Computed values

- orthorhombic Sm₃NS₃ [Pnma], cadmium interstitial (Cdᵢ): the study of a defect in HSE06 (with r2SCAN's lattice and size correction) (remark: 4f levels left out) HSE06 donor charge transition level below the conduction band minimum 0.53 eV, min(ET − EV, EC − ET) for the deepest defect level in HSE06 0.53 eV
- triclinic ZnI₂ [P1], tellurium substituting for iodine (Te(I)): the study of a defect in HSE06 (on r2SCAN+rVV10's structures) HSE06 donor charge transition level below the conduction band minimum 2.85 eV, acceptor transition level of the defect above the valence band maximum (HSE06) 0.70 eV, min(ET − EV, EC − ET) for the deepest defect level in HSE06 0.70 eV
- zinc-blende BP [F-43m], interstitial H: the study of a defect in HSE06 (with r2SCAN's lattice and size correction) HSE06 donor charge transition level below the conduction band minimum 0.74 eV, min(ET − EV, EC − ET) for the deepest defect level in HSE06 0.74 eV
- tetragonal BaSrTi₂O₆ [I4mm], strontium antisite on the barium site (Sr(Ba)): the study of a defect in HSE06 (with r2SCAN's lattice and size correction) HSE06 donor charge transition level below the conduction band minimum 2.88 eV, min(ET − EV, EC − ET) for the deepest defect level in HSE06 0.51 eV
- tetragonal MgCdZn₂Te₄ [I4̄2m], antimony substituting for tellurium (Sb(Te)): the study of a defect in HSE06 (in r2SCAN's lattice) HSE06 donor charge transition level below the conduction band minimum 2.08 eV, acceptor transition level of the defect above the valence band maximum (HSE06) 0.61 eV, min(ET − EV, EC − ET) for the deepest defect level in HSE06 0.61 eV